Calculated properties

r²SCAN gives B27 TiSi a frequency-pressure slope of the highest phonon mode of 4.9 cm-1/GPa, a mode Grüneisen parameter of the highest-frequency phonon of 1.63, a minimum of −∂ln ωi/∂ln V over modes with ωi ≥ 50 cm-1 of 1.04 and an incompressibility of 154 GPa.
r²SCAN gives Zr4Fe4Si7 [I4/mmm, #139] a frequency-pressure slope of the highest phonon mode of 4.4 cm-1/GPa, a mode Grüneisen parameter of the highest-frequency phonon of 1.52, a minimum of −∂ln ωi/∂ln V over modes with ωi ≥ 50 cm-1 of 1.1 and an incompressibility of 157 GPa.
r²SCAN predicts that Mg3ZnO4 [Cm, #8] has a frequency-pressure slope of the highest phonon mode of 5.3 cm-1/GPa, a mode Grüneisen parameter of the highest-frequency phonon of 1.23, a minimum of −∂ln ωi/∂ln V over modes with ωi ≥ 50 cm-1 of -1.0 and an incompressibility of 128 GPa.
r²SCAN predicts that 6H-Ba3LuRu2O9 has a frequency-pressure slope of the highest phonon mode of 8.0 cm-1/GPa, a mode Grüneisen parameter of the highest-frequency phonon of 1.37, a minimum of −∂ln ωi/∂ln V over modes with ωi ≥ 50 cm-1 of 0.47 and an incompressibility of 134 GPa.